{"formula": "monoclinic ordered Zn0.5Cd0.5O2", "sg": "P2_1/c", "xc": "WC", "remark": "doubtful: it includes the strain energy of another functional's geometry", "mixing energy relative to ZnO2 and CdO2 in the Pa-3 structure [meV/atom]": 26.35}